intermetallic Co4InSn6 in I-42m was studied in r²SCAN, where its ε″ (interband, 0.5 eV) equals 43, its ε″ (interband, 0.75 eV) equals 17, its ε″ (interband, 1 eV) equals 17, its ε″ (interband, 1.25 eV) equals 18, its ε″ (interband, 1.5 eV) equals 21 and its ε″ (interband, 2 eV) equals 20.
La12Ni6Te (lanthanum nickel telluride) in Im-3 was studied in r²SCAN, where its ε″ (interband, 3 eV) equals 12 and its ε″ (interband, 5 eV) equals 5.4.
Within r²SCAN, intermetallic V2Ir5Pd in Amm2 is found to have an ε″ (interband, 3 eV) of 31 and an ε″ (interband, 5 eV) of 9.6.
SrIrAgGe in P4/nmm was studied in r²SCAN, where its ε″ (interband, 3 eV) equals 6.5 and its ε″ (interband, 5 eV) equals 4.6.
Within r²SCAN, RbMnRuAs2 (rubidium manganese ruthenium arsenide) in I-4m2 is found to have an ε″ (interband, 0.5 eV) of 13, an ε″ (interband, 0.75 eV) of 8.7, an ε″ (interband, 1 eV) of 9.2, an ε″ (interband, 1.25 eV) of 10, an ε″ (interband, 1.5 eV) of 12 and an ε″ (interband, 2 eV) of 9.4.
Within r²SCAN, intermetallic Mg3Ag4Ga2 in C2/m is found to have an ε″ (interband, 3 eV) of 8.9 and an ε″ (interband, 5 eV) of 2.4.
Within r²SCAN, intermetallic Sc2HfNi in Cmcm is found to have an ε″ (interband, 0.5 eV) of 58, an ε″ (interband, 0.75 eV) of 46, an ε″ (interband, 1 eV) of 32, an ε″ (interband, 1.25 eV) of 25, an ε″ (interband, 1.5 eV) of 24 and an ε″ (interband, 2 eV) of 17.
Sn6As2Te3S in C2/m was studied in r2SCAN+rVV10, where its ε″ (interband, 0.5 eV) equals 55, its ε″ (interband, 0.75 eV) equals 15, its ε″ (interband, 1 eV) equals 11, its ε″ (interband, 1.25 eV) equals 25, its ε″ (interband, 1.5 eV) equals 51 and its ε″ (interband, 2 eV) equals 46.
intermetallic PdAg4Au5 in P4/mmm was studied in r²SCAN, where its ε″ (interband, 0.5 eV) equals 41, its ε″ (interband, 0.75 eV) equals 26, its ε″ (interband, 1 eV) equals 13, its ε″ (interband, 1.25 eV) equals 11, its ε″ (interband, 1.5 eV) equals 8.4 and its ε″ (interband, 2 eV) equals 6.9.
Within r²SCAN, ordered CaIn0.5Ga0.5 in P4/mmm is found to have an ε″ (interband, 3 eV) of 8.6 and an ε″ (interband, 5 eV) of 4.8.
Ba2Co2Ge2C in P-1 was studied in r²SCAN, where its ε″ (interband, 3 eV) equals 8.2 and its ε″ (interband, 5 eV) equals 7.3.
La2CuZnAs2O2 in P-4m2 was studied in r²SCAN, where its ε″ (interband, 0.5 eV) equals 16, its ε″ (interband, 0.75 eV) equals 5.9, its ε″ (interband, 1 eV) equals 3.9, its ε″ (interband, 1.25 eV) equals 0.83, its ε″ (interband, 1.5 eV) equals 0.56 and its ε″ (interband, 2 eV) equals 0.76.
Within r²SCAN, Hf2NbZn in P4/mmm is found to have an ε″ (interband, 0.5 eV) of 60, an ε″ (interband, 0.75 eV) of 51, an ε″ (interband, 1 eV) of 44, an ε″ (interband, 1.25 eV) of 38, an ε″ (interband, 1.5 eV) of 31 and an ε″ (interband, 2 eV) of 21.
intermetallic Sr2In5Sn in I4mm was studied in r²SCAN, where its ε″ (interband, 3 eV) equals 12 and its ε″ (interband, 5 eV) equals 4.3.
intermetallic NiPd5Al6 in Immm was studied in r²SCAN, where its ε″ (interband, 3 eV) equals 11 and its ε″ (interband, 5 eV) equals 6.0.
Ag2CuSnSe3S in Cm was studied in r2SCAN+rVV10, where its ε″ (interband, 0.5 eV) equals 17, its ε″ (interband, 0.75 eV) equals 11, its ε″ (interband, 1 eV) equals 5.3, its ε″ (interband, 1.25 eV) equals 1.5, its ε″ (interband, 1.5 eV) equals 1.8 and its ε″ (interband, 2 eV) equals 5.4.
intermetallic Sc3Ru2Cd in P4/mmm was studied in r²SCAN, where its ε″ (interband, 0.5 eV) equals 69, its ε″ (interband, 0.75 eV) equals 25, its ε″ (interband, 1 eV) equals 12, its ε″ (interband, 1.25 eV) equals 13, its ε″ (interband, 1.5 eV) equals 13 and its ε″ (interband, 2 eV) equals 12.
YScPt6 in P4/mmm was studied in r²SCAN, where its ε″ (interband, 3 eV) equals 22 and its ε″ (interband, 5 eV) equals 11.
Within r2SCAN+rVV10, La4As2PTe in P2/m is found to have an ε″ (interband, 3 eV) of 7.6 and an ε″ (interband, 5 eV) of 7.7.
Within r²SCAN, Rh2Sb (rhodium antimonide) in Pnma is found to have an ε″ (interband, 0.5 eV) of 45, an ε″ (interband, 0.75 eV) of 38, an ε″ (interband, 1 eV) of 42, an ε″ (interband, 1.25 eV) of 42, an ε″ (interband, 1.5 eV) of 30 and an ε″ (interband, 2 eV) of 22.
Within r2SCAN+rVV10, Y6Sb5Te in C2/m is found to have an ε″ (interband, 0.5 eV) of 0.24, an ε″ (interband, 0.75 eV) of 0.09, an ε″ (interband, 1 eV) of 1.4, an ε″ (interband, 1.25 eV) of 5.8, an ε″ (interband, 1.5 eV) of 7.6 and an ε″ (interband, 2 eV) of 11.
Cu3As (copper arsenide) in Pm-3m was studied in r²SCAN, where its ε″ (interband, 3 eV) equals 13 and its ε″ (interband, 5 eV) equals 6.6.
Sn3Sb (tin antimonide) in C222 was studied in r2SCAN+rVV10, where its ε″ (interband, 3 eV) equals 6.8 and its ε″ (interband, 5 eV) equals 4.7.
Within r²SCAN, intermetallic HfZr2Ni2 in P4/mbm is found to have an ε″ (interband, 0.5 eV) of 99, an ε″ (interband, 0.75 eV) of 64, an ε″ (interband, 1 eV) of 58, an ε″ (interband, 1.25 eV) of 43, an ε″ (interband, 1.5 eV) of 32 and an ε″ (interband, 2 eV) of 18.
Within r²SCAN, intermetallic ZnGa2Al4 in R-3m is found to have an ε″ (interband, 3 eV) of 6.8 and an ε″ (interband, 5 eV) of 1.2.
VFe6Ge (vanadium iron germanide) in P4/mmm was studied in r²SCAN, where its ε″ (interband, 3 eV) equals 18 and its ε″ (interband, 5 eV) equals 8.0.
Within r²SCAN, Mg2ScS3 (magnesium scandium sulfide) in P-3m1 is found to have an ε″ (interband, 3 eV) of 0.75 and an ε″ (interband, 5 eV) of 3.1.
Within r²SCAN, La3Ni8Cu in R3m is found to have an ε″ (interband, 3 eV) of 16 and an ε″ (interband, 5 eV) of 9.6.
Ca2ZrTaN4 (calcium zirconium tantalum nitride) in P2/m was studied in r²SCAN, where its ε″ (interband, 0.5 eV) equals 1.3, its ε″ (interband, 0.75 eV) equals 2.9, its ε″ (interband, 1 eV) equals 1.0, its ε″ (interband, 1.25 eV) equals 0.54, its ε″ (interband, 1.5 eV) equals 0.30 and its ε″ (interband, 2 eV) equals 0.42.
Within r²SCAN, intermetallic ZrTaRu in Cmcm is found to have an ε″ (interband, 0.5 eV) of 27, an ε″ (interband, 0.75 eV) of 35, an ε″ (interband, 1 eV) of 34, an ε″ (interband, 1.25 eV) of 31, an ε″ (interband, 1.5 eV) of 31 and an ε″ (interband, 2 eV) of 36.
Within r²SCAN, PtBiSb (platinum bismuth antimonide) in P2_13 is found to have an ε″ (interband, 0.5 eV) of 43, an ε″ (interband, 0.75 eV) of 37, an ε″ (interband, 1 eV) of 26, an ε″ (interband, 1.25 eV) of 37, an ε″ (interband, 1.5 eV) of 37 and an ε″ (interband, 2 eV) of 35.
intermetallic Ir4PtAl5 in P4/mmm was studied in r²SCAN, where its ε″ (interband, 3 eV) equals 9.0 and its ε″ (interband, 5 eV) equals 7.6.